Calculated properties

Task: estimate the HSE06 result for the Cu_{Mg} defect (next to 1 S and 3 Se) in MgCdSSe (space group Cm) (1-in-8 replacement) (remark: doubtful: it includes the strain energy of another functional's geometry).
Answer: substitution energy 3.23 eV

Q: What does PBEsol give for the Pd_{Nb} defect in double perovskite Sr2AlNbO6 (1-in-4 replacement)?
A: The substitution energy is 10.03 eV.